r2SCAN meta-GGA predicts that the 119Sn Mössbauer spectrum of Pd4Cu3Sn (P4/mmm) has an isomer shift (IS) at the Sn site relative to CaSnO3 or SnO2 of 1.42 mm/s, a Sn quadrupole splitting of -0.20 mm/s, an electric field gradient Vzz at Sn of 2.37 ×10²¹ V/m² and an asymmetry parameter of the electric field gradient at Sn of 0.00.
r2SCAN+rVV10 predicts that the 119Sn Mössbauer spectrum of tetragonal BaPbSnBr6 (#102) has an isomer shift (IS) at the Sn site relative to CaSnO3 or SnO2 of 4.22 mm/s, a Sn quadrupole splitting of 0.15 mm/s, an electric field gradient Vzz at Sn of -1.77 ×10²¹ V/m² and an asymmetry parameter of the electric field gradient at Sn of 0.28.
r2SCAN+rVV10 gives the 119Sn Mössbauer spectrum of tetragonal Sr2SnAs2 (#127) an isomer shift (IS) at the Sn site relative to CaSnO3 or SnO2 of 2.69 mm/s, a Sn quadrupole splitting of 2.19 mm/s, an electric field gradient Vzz at Sn of -26.4 ×10²¹ V/m² and an asymmetry parameter of the electric field gradient at Sn of 0.00.
r2SCAN+rVV10 predicts that the 119Sn Mössbauer spectrum of tetragonal Ni5SnS2 (#139) has an isomer shift (IS) at the Sn site relative to CaSnO3 or SnO2 of 1.37 mm/s, a Sn quadrupole splitting of -0.07 mm/s, an electric field gradient Vzz at Sn of 0.87 ×10²¹ V/m² and an asymmetry parameter of the electric field gradient at Sn of 0.00.
r2SCAN meta-GGA predicts that the 119Sn Mössbauer spectrum of tetragonal Ca2InSn2 (#127) has an isomer shift (IS) at the Sn site relative to CaSnO3 or SnO2 of 2.10 mm/s, a Sn quadrupole splitting of 1.98 mm/s, an electric field gradient Vzz at Sn of -23.8 ×10²¹ V/m² and an asymmetry parameter of the electric field gradient at Sn of 0.10.
r2SCAN meta-GGA gives the 119Sn Mössbauer spectrum of hexagonal LaAg2Sn (#194) an isomer shift (IS) at the Sn site relative to CaSnO3 or SnO2 of 1.78 mm/s, a Sn quadrupole splitting of 0.43 mm/s, an electric field gradient Vzz at Sn of -5.24 ×10²¹ V/m² and an asymmetry parameter of the electric field gradient at Sn of 0.00.
r2SCAN meta-GGA gives the 119Sn Mössbauer spectrum of hexagonal UPtSn (#189) an isomer shift (IS) at the Sn site relative to CaSnO3 or SnO2 of 1.76 mm/s.
r2SCAN meta-GGA gives the 119Sn Mössbauer spectrum of orthorhombic Pt2CuSn (#59) an isomer shift (IS) at the Sn site relative to CaSnO3 or SnO2 of 1.17 mm/s, a Sn quadrupole splitting of -0.25 mm/s, an electric field gradient Vzz at Sn of 2.82 ×10²¹ V/m² and an asymmetry parameter of the electric field gradient at Sn of 0.75.
r2SCAN meta-GGA gives the 119Sn Mössbauer spectrum of orthorhombic CuAgSn (#71) an isomer shift (IS) at the Sn site relative to CaSnO3 or SnO2 of 2.32 mm/s, a Sn quadrupole splitting of 0.44 mm/s, an electric field gradient Vzz at Sn of -5.09 ×10²¹ V/m² and an asymmetry parameter of the electric field gradient at Sn of 0.48.
r2SCAN meta-GGA predicts that the 119Sn Mössbauer spectrum of Zr2Ni2Sn (P4/mbm) has an isomer shift (IS) at the Sn site relative to CaSnO3 or SnO2 of 1.51 mm/s, a Sn quadrupole splitting of -0.86 mm/s, an electric field gradient Vzz at Sn of 10.4 ×10²¹ V/m² and an asymmetry parameter of the electric field gradient at Sn of 0.00.
r2SCAN+rVV10 gives the 119Sn Mössbauer spectrum of Sr2AlSnSe5 (Cmc21) an isomer shift (IS) at the Sn site relative to CaSnO3 or SnO2 of 2.79 mm/s, a Sn quadrupole splitting of 0.37 mm/s, an electric field gradient Vzz at Sn of -4.28 ×10²¹ V/m² and an asymmetry parameter of the electric field gradient at Sn of 0.43.
r2SCAN meta-GGA predicts that the 119Sn Mössbauer spectrum of rhombohedral CaPd4GaSn2 (#166) has an isomer shift (IS) at the Sn site relative to CaSnO3 or SnO2 of 1.75 mm/s, a Sn quadrupole splitting of -0.96 mm/s, an electric field gradient Vzz at Sn of 11.5 ×10²¹ V/m² and an asymmetry parameter of the electric field gradient at Sn of 0.00.